Simulation summary

Pd2Cu5Al [Pbam] was studied in r2SCAN meta-GGA, where its ρλ product along the least favorable axis equals 16.2 ×10⁻¹⁶ Ω m².